r2SCAN run on tetragonal Hf₃Ni₆Si₈ (P4/mmm) finished: unit cell volume = 231.9 Å³, number of formula units Z = 1, volume per atom = 13.64 Å³
HISS run on tetragonal Ti₂In (I4/mmm) finished: cell volume = 107.9 Å³, number of formula units Z = 2
r2SCAN run on rhombohedral Y₄Rh₉Ga₅ (R-3m) finished: volume of the conventional unit cell (hexagonal axes, 54 atoms) = 920.7 Å³
r2SCAN run on orthorhombic HfTi₂V₆Mn₃ (Immm) finished: unit-cell volume (Z = 2) = 326.5 Å³
PBE0 run on cubic LiAlC (F-43m) finished: cell volume (12 atoms) = 116.0 Å³
PBE run on rhombohedral NaLiNb₂O₆ (R3) finished: unit cell volume (hexagonal axes) = 352.8 Å³, number of atoms in the cell = 30
r2SCAN run on cubic Ti₄Zn₂O (Fd-3m) finished: cell volume (112 atoms) = 1539 Å³
SG4 run on orthorhombic Mg₂CdHgZn₄Te₈ (Amm2) finished: volume of the unit cell (32 atoms) = 983.0 Å³